DFT results

Q: What does DFT (r2SCAN) give for Rh₂ThB₂C [#139]?
A: The ⟨q_Bader⟩(Th) is 2.10 e, the ⟨q_Bader⟩(Rh) is -0.54 e, the ⟨q_Bader⟩(B) is 0.71 e and the ⟨q_Bader⟩(C) is -2.43 e.